Simulation summary

- monoclinic Ag₆CuF₈ [C2/m, #12]: r2SCAN (remark: has imaginary modes) most negative phonon frequency -125 cm-1
- orthorhombic Zn₅Te₄S [Imm2, #44], Eu_Zn center, at (0, 0, 0) on Wyckoff site 2a, growth optimized to form this defect: r²SCAN+rVV10 with HSE06 band edges formation energy for E_F in the middle of the band gap 0.80 eV
- monoclinic CdZnSeTe(010) [Cc, #9], t_film = 4.3 Å: HSE06 calculated bandgap energy 3.02 eV
- trigonal Nb₃Cl₈(0001) [P-3m1, #164], outermost layer Cl, subsurface 3 Cl, from the bulk band edges: HSE06 E_vac − E_VBM 5.20 eV
- CuC6H10O4N2·2H2O [P21]: r²SCAN+rVV10 mass density 1.93 g/cm3, energy relative to competing phases 139 meV/atom, cohesive energy 4.37 eV atom⁻¹
- PdTc gate electrode on amorphous SiO₂: r²SCAN with HSE06 band edges (remark: a learned potential made the glass; doubtful) p-type SBH 4.70 eV
- orthorhombic Fe₂PdPt [Cmmm, #65]: r2SCAN first-neighbor distance r(Fe–Pd) 2.68 Å, first-neighbor distance r(Fe–Pt) 2.68 Å
- tetragonal AgCuAl₂S₄ [I-42m, #121]: r²SCAN+D3(BJ) mean high-frequency relative permittivity 5.671, long-wavelength refractive index n_∞ averaged over polarisation directions 2.381
- orthorhombic LiSi₂N₃ [Pbcn, #60]: HSE06 average volume per atom 9.7 Å³ per atom
- Pm-3m SmRh(110) on F-43m BeS(110): r²SCAN+rVV10 shortest interfacial contact distance 2.46 Å, interfacial dipole energy -0.60 eV
- BN [F-43m], C on B's site next to O on N's site: HSE06 E_bind (Fermi level at the valence band maximum, > 0 is attractive) -1.57 eV, E_bind (Fermi level in the middle of the gap, > 0 is attractive) -0.53 eV, E_bind (neutral pair from neutral constituents, > 0 is attractive) 3.12 eV
- tetragonal NbPd₆Bi [P4/mmm, #123]: r2SCAN ω_p 3.73 eV, root-mean-square Fermi velocity 3.80 ×10⁵ m/s, ρλ 14.9 ×10⁻¹⁶ Ω m², smallest intraband plasma frequency 3.69 eV, highest plasma frequency ω_p in any direction 3.75 eV, best-axis ρλ 14.7 ×10⁻¹⁶ Ω m²
- triclinic Cs₂KEuF₆ [P-1, #2]: r2SCAN average volume per atom 21.5 Å³ per atom
- BL Mo₆AgTe₆: r²SCAN+rVV10 (remark: this method failed a lab check: work of separation) reversible work of separation per unit interface area 0.344 J m⁻²
- monoclinic Pd₂InSb [P2₁/c, #14]: HSE06 calculated band gap in the presence of spin-orbit coupling 0.00 eV
- monoclinic Na₃MnCr₂Te₆ [C2/m, #12]: r²SCAN+rVV10 saturation magnetization 0.37 T, spin polarization at the Fermi level 92 %